Crystal & Symmetry & System & Method & Remark & Result \\
\hline
Er3Au3Sb4 & I-43d & - & r2SCAN shifted to the HSE06 gap & 4f levels left out & refractive index at long wavelengths 4.60; electronic permittivity 21.2; refractive index at 589 nm 5.42; onset of direct absorption at 1 per μm 1.28 eV; calculated onset above band gap 0.31 eV; onset of direct absorption at 10 per μm 1.62 eV \\
Li2ZnGeO4 & Pmn21, no. 31 & electron carriers & HSE06 + SOC & - & Seebeck coefficient at 600 K (doping 1e+18 per cm³) -467 μV/K; Seebeck coefficient at 600 K (doping 1e+19 per cm³) -272 μV/K; Seebeck coefficient at 600 K (doping 1e+20 per cm³) -106 μV/K \\
TaV3Te8 & P-6m2, no. 187 & - & HSE06 & - & calculated band gap 0.00 eV \\
Cs2Mo3O9(TeO3) & P63 & - & r2SCAN & - & bulk modulus 48 GPa \\
Mg2ZnN2 & C2/m, no. 12 & - & r2SCAN + SOC & The undoped crystal's own electrons and holes change the coefficient by 10 μV/K or more up to 10¹⁹ per cm³ at 900 K, and the second set's often at heavier doping and lower temperature too. Those values hang on the gap, and on giving electrons and holes the same relaxation time. r2SCAN usually makes a gap too narrow. HSE06 gives these bands a gap of 1.71 eV & undoped conductivity over relaxation time (best conducting, 600 K) 0.00072 ×10¹⁸ per Ω m s; undoped conductivity over relaxation time (best conducting, 900 K) 0.036 ×10¹⁸ per Ω m s; undoped conductivity over relaxation time (second, 600 K) 0.00054 ×10¹⁸ per Ω m s; undoped conductivity over relaxation time (second, 900 K) 0.026 ×10¹⁸ per Ω m s; undoped conductivity over relaxation time (third, 600 K) 0.00043 ×10¹⁸ per Ω m s; undoped conductivity over relaxation time (third, 900 K) 0.022 ×10¹⁸ per Ω m s \\
Fm-3m TiC(100) on P63/m Ba4Ta2O9(0001) & - & - & r2SCAN+rVV10 & - & shortest distance across 3.15 Å; interface dipole 1.12 eV \\
Zr3Ru2In & P4/mmm, no. 123 & - & r2SCAN & - & shear modulus 63.7 GPa; Young's modulus 165 GPa; Poisson ratio 0.30; density 8.61 g/cm³; hydrostatic bulk modulus 132 GPa; universal anisotropy index 0.84 \\
KYbGeSe4 & P21, no. 4 & - & r2SCAN+rVV10 & - & band centre from the Fermi level (filled shells, Ge 4s) -9.37 eV; electrons per atom (filled shells, Ge 4p) 2.3; electrons per atom (filled shells, Se 4p) 4.6; band centre from the Fermi level (filled shells, Se 4p) -1.93 eV \\
Ca3SeO6 & R-3, no. 148 & temp. 300 K & r2SCAN & - & lattice thermal conductivity within one 100 nm grain (a) 5.7 W/(m K); lattice thermal conductivity within one 100 nm grain (b) 5.7 W/(m K); lattice thermal conductivity within one 100 nm grain (c) 4.9 W/(m K) \\
Ba3Al2N4 & Pnna, no. 52 & - & r2SCAN & - & strongest infrared line 530 cm-1; strongest infrared line's intensity 2256 km/mol; total infrared intensity 9811 km/mol; highest polar longitudinal frequency 716 cm-1 \\
pyrophanite (MnTiO3) & - & - & r2SCAN+U & - & rms displacement along one axis at 298 K (Mn) 0.077 Å; rms displacement along one axis at 298 K (Ti) 0.065 Å; rms displacement along one axis at 298 K (O) 0.076 Å \\
Fm-3m NbN(100) on Fm-3m Cu(100), fit 4 & - & - & r2SCAN+rVV10 & - & work of separation 1.97 J/m²; shortest distance across 2.15 Å; contact potential -1.35 eV \\
CaNiN & P42/mmc, no. 131 & double counting: fixed, bands: pbesol, kelvin: 600 & PBEsol+DMFT at 600 K with a fixed double counting & - & magnetic ions' share of the states at the poorer edge of the gap by DMFT, taken as 0 if there is no gap or a wide band sets it 0.00 % \\
Ta2Pd9Sn & P4/mmm, no. 123 & - & r2SCAN & - & formation energy -0.44 eV/atom \\
VNiIr2 & P4/mmm, no. 123 & - & r2SCAN & - & absorption of a small sphere in water (400 to 700 nm) 6.7 μm²/μm³; absorption of a small sphere in water (700 to 1350 nm) 2.3 μm²/μm³ \\
SbCNS3F6 & P-1, no. 2 & - & r2SCAN+rVV10 & - & magnetic moment 0.00 μB/atom \\